[r²SCAN] Ir5Al in Cmmm: states at the Fermi level per eV per atom of its element (Ir 5d) = 0.91, states at the Fermi level per eV per atom of its element (Al 3p) = 0.10